{"compound": "MgGeP2", "space_group": "I-42d", "system": "+1% biaxial strain in the (100) plane", "method": "r2SCAN+D3(BJ)-ATM", "energy relative to the unstrained structure [meV atom⁻¹]": 1.407, "mean in-plane stress (negative in compression) [GPa]": 1.023}
{"compound": "TiAuGa", "space_group": "F-43m", "system": "-3.6% biaxial strain in the (001) plane, other dimensions held", "method": "MS2", "energy relative to the unstrained structure [meV atom⁻¹]": 51.26, "mean in-plane stress (negative in compression) [GPa]": -12.82}
{"compound": "Na2KP", "space_group": "Pmmn", "system": "(001) biaxial strain, ε = -0.75%", "method": "PET-OMAD-S (machine-learned potential)", "energy relative to the unstrained structure [meV atom⁻¹]": 0.326, "mean in-plane stress (negative in compression) [GPa]": -0.253}
{"compound": "InCs2Cl5", "space_group": "P4/mmm", "system": "-0.5% strain applied along the [100] axis", "method": "r2SCAN", "energy relative to the unstrained structure [meV atom⁻¹]": 0.056, "applied uniaxial stress (σ > 0 for tension) [GPa]": -0.104}
{"compound": "GeSi6C", "space_group": "R3m", "system": "+1.6% strain applied along the [1-100] axis", "method": "HSEsol", "energy relative to the unstrained structure [meV atom⁻¹]": 2.375, "applied uniaxial stress (σ > 0 for tension) [GPa]": 2.697}
{"compound": "ScAlN2", "space_group": "Pmmn", "system": "+3% uniaxial strain along [100]", "method": "r2SCAN", "energy relative to the unstrained structure [meV atom⁻¹]": 12.44, "applied uniaxial stress (σ > 0 for tension) [GPa]": 13.29}
{"compound": "cubic aluminum phosphide", "system": "[110], [001] shear strain component = +4.5%", "method": "r2SCAN+D3(BJ)-ATM", "energy relative to the unstrained structure [meV atom⁻¹]": 8.662, "τ_shear [GPa]": 3.030}
{"compound": "Zn2Au2Ba3As4", "space_group": "P-3m1", "system": "under uniaxial strain of +3% in the [1-100] direction, other dimensions fixed", "method": "BEEF-vdW", "energy relative to the unstrained structure [meV atom⁻¹]": 6.052, "applied uniaxial stress (σ > 0 for tension) [GPa]": 2.361}
{"compound": "MgZn3S2Te2", "space_group": "C2", "system": "+1.6% uniaxial strain along [100]", "method": "r2SCAN", "energy relative to the unstrained structure [meV atom⁻¹]": 1.120, "applied uniaxial stress (σ > 0 for tension) [GPa]": 0.918}
{"compound": "AlIn4P4Sb", "space_group": "Imm2", "system": "+0.75% strain applied along the [010] axis", "method": "LDA", "energy relative to the unstrained structure [meV atom⁻¹]": 0.397, "applied uniaxial stress (σ > 0 for tension) [GPa]": 0.666}
{"compound": "Li2H4O2BrI", "space_group": "Pmm2", "system": "-1% strain applied along the [001] axis", "method": "LDA", "energy relative to the unstrained structure [meV atom⁻¹]": 0.163, "applied uniaxial stress (σ > 0 for tension) [GPa]": -0.404}
{"compound": "arsenopyrite-type FeAsTe", "system": "-3% strain applied along the [010] axis", "method": "PBEsol", "energy relative to the unstrained structure [meV atom⁻¹]": 15.46, "applied uniaxial stress (σ > 0 for tension) [GPa]": -9.680}
{"compound": "RbCsTeF6", "space_group": "P3", "system": "(0001) biaxial strain, ε = +1%", "method": "LDA", "energy relative to the unstrained structure [meV atom⁻¹]": 0.439, "mean in-plane stress (negative in compression) [GPa]": 0.372}
{"compound": "Rb2ZrCl2I4", "space_group": "C2/m", "system": "+0.5% biaxial strain in the (001) plane", "method": "PBEsol", "energy relative to the unstrained structure [meV atom⁻¹]": 0.163, "mean in-plane stress (negative in compression) [GPa]": 0.140}
{"compound": "PbGe2Te3", "space_group": "Cm", "system": "(001) biaxial strain, ε = +1%", "method": "PBEsol", "energy relative to the unstrained structure [meV atom⁻¹]": 1.050, "mean in-plane stress (negative in compression) [GPa]": 0.578}
{"compound": "HgZnO2", "space_group": "C2/c", "system": "(001) biaxial strain, ε = -4.5%", "method": "r2SCAN", "energy relative to the unstrained structure [meV atom⁻¹]": 19.97, "mean in-plane stress (negative in compression) [GPa]": -5.176}
{"compound": "platinum pernitride (PtN2)", "space_group": "Pa-3", "system": "(001) biaxial strain, ε = +0.8%", "method": "PET-MAD-S 1.6 (machine-learned potential)", "energy relative to the unstrained structure [meV atom⁻¹]": 2.663, "mean in-plane stress (negative in compression) [GPa]": 5.665}
{"compound": "CsRbBi2S4", "space_group": "C2", "system": "+1.2% shear strain between [100] and [010]", "method": "PBEsol", "energy relative to the unstrained structure [meV atom⁻¹]": 0.102, "τ_shear [GPa]": 0.079}
{"compound": "Zn2Hg3Te5", "space_group": "I-4m2", "system": "under uniaxial strain of +2.4% in the [001] direction, other dimensions fixed", "method": "Stillinger-Weber (force field)", "energy relative to the unstrained structure [meV atom⁻¹]": 3.452, "applied uniaxial stress (σ > 0 for tension) [GPa]": 1.456}
{"compound": "Na2GeMoN4", "space_group": "I-4", "system": "-0.8% strain applied along the [001] axis", "method": "PBEsol", "energy relative to the unstrained structure [meV atom⁻¹]": 0.146, "applied uniaxial stress (σ > 0 for tension) [GPa]": -0.410}
{"compound": "In4NAs3", "space_group": "P3m1", "system": "+2% strain applied along the [0001] axis", "method": "SevenNet-l3i5 (machine-learned potential)", "energy relative to the unstrained structure [meV atom⁻¹]": 2.898, "applied uniaxial stress (σ > 0 for tension) [GPa]": 1.825}
{"compound": "SnSi3", "space_group": "Pmmn", "system": "-4.5% strain applied along the [010] axis", "method": "r2SCAN", "energy relative to the unstrained structure [meV atom⁻¹]": 21.63, "applied uniaxial stress (σ > 0 for tension) [GPa]": -6.697}
{"compound": "PtSSe", "space_group": "C2/m", "system": "(100) biaxial strain, ε∥ = +2.4%, ε⊥ = 0", "method": "rev-vdW-DF2", "energy relative to the unstrained structure [meV atom⁻¹]": 14.71, "mean in-plane stress (negative in compression) [GPa]": 4.356}
{"compound": "sulphur trioxide (SO3)", "space_group": "P21/c", "system": "(010) biaxial strain, ε = +1%", "method": "rVV10", "energy relative to the unstrained structure [meV atom⁻¹]": 0.256, "mean in-plane stress (negative in compression) [GPa]": 0.298}
{"compound": "Ti3Mo4", "space_group": "I4/mmm", "system": "+0.8% biaxial strain in the (001) plane", "method": "EAM (force field)", "energy relative to the unstrained structure [meV atom⁻¹]": 1.831, "mean in-plane stress (negative in compression) [GPa]": 2.261}
{"compound": "Sr2AlNbO6", "space_group": "Fm-3m", "system": "+4.5% uniaxial strain along [111]", "method": "PBEsol", "energy relative to the unstrained structure [meV atom⁻¹]": 20.28, "applied uniaxial stress (σ > 0 for tension) [GPa]": 12.15}
{"compound": "Cd2SeTe", "space_group": "P3m1", "system": "(11-20) biaxial strain, ε = +1%", "method": "PBEsol", "energy relative to the unstrained structure [meV atom⁻¹]": 1.175, "mean in-plane stress (negative in compression) [GPa]": 0.673}
{"compound": "GaIn3As4", "space_group": "P-4m2", "system": "(110) biaxial strain, ε = +0.75%", "method": "PET-OMAD-S (machine-learned potential)", "energy relative to the unstrained structure [meV atom⁻¹]": 0.613, "mean in-plane stress (negative in compression) [GPa]": 0.506}
{"compound": "aluminum arsenide (AlAs)", "system": "(001) biaxial strain, ε = +1.5%", "method": "GFN1-xTB (tight binding)", "energy relative to the unstrained structure [meV atom⁻¹]": 2.155, "mean in-plane stress (negative in compression) [GPa]": 1.042}
{"compound": "In4P2AsSb", "space_group": "P3m1", "system": "(0001) biaxial strain, ε∥ = -3%, ε⊥ = 0", "method": "PET-OMAD-S (machine-learned potential)", "energy relative to the unstrained structure [meV atom⁻¹]": 21.21, "mean in-plane stress (negative in compression) [GPa]": -4.307}
{"compound": "tetragonal strontium carbide", "space_group": "I4/mmm", "system": "(001) biaxial strain, ε∥ = -4.5%, ε⊥ = 0", "method": "PBEsol", "energy relative to the unstrained structure [meV atom⁻¹]": 34.93, "mean in-plane stress (negative in compression) [GPa]": -7.389}
{"compound": "Hf2CuCeN4", "space_group": "Cmcm", "system": "(001) biaxial strain, ε∥ = +2.4%, ε⊥ = 0", "method": "MACE-MPA-0 (machine-learned potential)", "energy relative to the unstrained structure [meV atom⁻¹]": 18.75, "mean in-plane stress (negative in compression) [GPa]": 9.613}